Calculated properties

BiP₃O₉ (No. 14)
functional: r2SCAN
vibrational entropy at 50 K: 22 J/(mol K)
vibrational entropy at 100 K: 68 J/(mol K)
vibrational entropy at 200 K: 156 J/(mol K)
vibrational entropy at 298 K: 229 J/(mol K)
vibrational entropy at 600 K: 399 J/(mol K)
vibrational entropy at 1000 K: 547 J/(mol K)

YbNiSi₂ (No. 63)
functional: r2SCAN
vibrational entropy at 50 K: 10.0 J/(mol K)
vibrational entropy at 100 K: 34.4 J/(mol K)
vibrational entropy at 200 K: 79.6 J/(mol K)
vibrational entropy at 298 K: 113.6 J/(mol K)
vibrational entropy at 600 K: 179.2 J/(mol K)
vibrational entropy at 1000 K: 229.2 J/(mol K)